DFT results

potassium cuprate(III) (KCuO2) (space group Cmcm, no. 63), mobile holes (h⁺) by HSE06 + spin-orbit coupling → Seebeck coefficient S at T = 600 K and doping concentration 1e+18 cm⁻³ 806 μV K⁻¹, Seebeck coefficient S at T = 600 K and doping concentration 1e+19 cm⁻³ 608 μV K⁻¹, Seebeck coefficient S at T = 600 K and doping concentration 1e+20 cm⁻³ 410 μV K⁻¹, Seebeck coefficient S at T = 600 K and doping concentration 1e+21 cm⁻³ 216 μV K⁻¹
SmPmLi2Se4 (space group P2/m, no. 10) by HSE06 (remark: 4f levels left out) → calculated E_g 2.2 eV
monoclinic indium(II) selenide, small electron polaron by r2SCAN+rVV10 (remark: no self-trapped carrier was found) → E_ST 0.00 eV
Bi3LuO6 (space group R-3, no. 148), Lu self-interstitial by r2SCAN with HSE06 band edges (remark: further charges may be stable) → no-phonon line energy for hole trapping by the defect in charge state +1 1.74 eV, lattice relaxation energy for hole capture by the +1 charge state 0.72 eV, avg. phonon energy (h⁺ capture at q = +1) 39 meV, classical energy barrier for hole capture by multiphonon emission at charge +1 0.36 eV, emission maximum assuming radiative hole capture by a center of charge +1 1.01 eV, emission FWHM at 300 K for hole capture in charge state +1 0.50 eV
Sn2ZrS6 (space group C2/m, no. 12) by HISS → calculated E_g 1.5 eV
V2S5 (space group Pmmn) by rev-vdW-DF2 → lowest photon energy hν with α ≥ 10 μm⁻¹ 0.781 eV, reflectivity R(λ = 589 nm) 38.35 %, real part of the complex refractive index at 589 nm 3.581, Im(ñ) at 589 nm 1.499, real part of the complex refractive index at 193 nm 0.973, Im(ñ) at 193 nm 1.120
Au3PtLa4 (space group Pmm2, no. 25) by r²SCAN → shear modulus μ 17.0 GPa, Young's modulus 47.3 GPa, Poisson's ratio ν 0.39, mass density 10.3 g/cm³, K 74.1 GPa, elastic anisotropy index Aᵁ 1.1
ordered InTe0.375Se0.375S0.25 (space group Pm, no. 6), neutral In antisite on the Te site (site 2 of 3), simulation box of 32 atoms by r2SCAN+D3(BJ) → avg. 1NN radial relaxation around the defect (+ outward, − inward) -0.153 Å, displacement d_max of the most displaced host atom 0.335 Å
BiInCo2Nb2 (space group I-42d, no. 122) by r²SCAN → 4d orbital population per Nb atom (occupied states) 4.3, occupied Nb 4d band center relative to the valence band maximum -1.94 eV, 3d orbital population per Co atom (occupied states) 7.9, occupied Co 3d band center relative to the valence band maximum -1.51 eV, 5s orbital population per In atom (occupied states) 1.1, occupied In 5s band center relative to the valence band maximum -5.99 eV
LiMgPdSn (space group F-43m) by r²SCAN → 4d orbital population per Pd atom (occupied states) 9.5, occupied Pd 4d band center relative to the Fermi level -3.44 eV, 5s orbital population per Sn atom (occupied states) 1.5, occupied Sn 5s band center relative to the Fermi level -7.91 eV, 5p orbital population per Sn atom (occupied states) 3.7, occupied Sn 5p band center relative to the Fermi level -2.92 eV
Ga4Pt3PdY2 (space group P-4m2, no. 115) by r²SCAN → real part ε_1 of the complex permittivity for 633 nm light -8.2, imaginary part of the relative permittivity at 633 nm 12
film of Mo2C (101) on Sb2Te2Se (0001) by r2SCAN+rVV10 (remark: this method failed a lab check: work of separation) → ideal work of separation 2.16 J m⁻²